{"compound": "HfCu4Zn8", "space_group": "I4/mmm, no. 139", "method": "r2SCAN", "energy above the ground-state hull [meV per atom]": 7, "E_coh [eV per atom]": 2.75, "DOS at the Fermi level [per eV per atom]": 0.33, "bare Sommerfeld coefficient [mJ/(mol K²)]": 10.0, "crystallographic density Dx [g/cm^3]": 8.96, "ΔEf with SOC [eV per atom]": -0.157}